Tm(10-11) (P6_3/mmc) grown on SnO2(110) (P4_2/mnm); r²SCAN+rVV10 (remark: this method failed a lab check: work of separation); ideal work of separation: 7.35 J m-2
Bi3AsS6 (P21/m), (001) surface, ending in S over Bi and S, from the bulk band edges; r²SCAN+rVV10; surface ionisation energy: 5.51 eV
Ba3O2F (Immm); r2SCAN; luminous transmittance of a 10 nm thick film: 97 %; width of the hyperbolic region: 0.00 eV; avg. Im ε_inter for λ from 800 to 2500 nm: 0.70
V4OF11 (P1); HSE06; electronic part of the relative permittivity (ε_el): 2.76; refractive index: 1.66; birefringence: 0.159; sub-bandgap reflectance: 0.062; electronic polarizability α_e: 17.5 Å³ per formula unit
PtNi8Co4 (C2/m); r2SCAN; product of resistivity and electron mean free path along the least favourable axis: 11.3 ×10⁻¹⁶ Ω m²; spin polarisation of the current: 72 %
Zr3TiSSe7 (P3m1), (0001)-plane biaxial strain: +3.6%, cell clamped out of plane; HSE06+D3; theoretical smallest direct gap: 0.977 eV; half-trace of the in-plane stress tensor (compression negative): 4.409 GPa
Pd2MnSn (Fm-3m); r2SCAN; width of the hyperbolic energy window: 0.00 eV; chroma C*: 13.7; CIELAB lightness: 69; red–green coordinate a*: 12; CIELAB b*: 6; minimum plasma energy over polarizations: 6.79 eV
BaCdS2 (Pnma); r²SCAN+rVV10; Ba 5p electron count per atom (filled states): 6.0; barycentre of the filled part of the Ba 5p band referenced to the valence band edge E_v: -11.94 eV; Cd 4d electron count per atom (filled states): 10; barycentre of the filled part of the Cd 4d band referenced to the valence band edge E_v: -7.76 eV; S 3p electron count per atom (filled states): 5.3; barycentre of the filled part of the S 3p band referenced to the valence band edge E_v: -1.63 eV
AgAuSi4P4 (P2/c); LDA; density of electronic states g(E) within roughly 0.4 eV on either side of the Fermi level: 0.198 states/eV per atom
GaInPd (Pnma); r2SCAN; Ga 4s electron count per atom (filled states): 1.1; gallium 4s band centre (filled states only, Fermi level at zero): -6.62 eV; Ga 4p electron count per atom (filled states): 2.1; gallium 4p band centre (filled states only, Fermi level at zero): -3.98 eV
In12RhSc4 (Im-3m); r2SCAN; average QTAIM charge of Sc: 1.41 e; average QTAIM charge of Rh: -1.00 e; average QTAIM charge of In: -0.39 e
Ge3SbTe6 (P21/m), (20-3) surface; r²SCAN+rVV10; work function Φ: 4.59 eV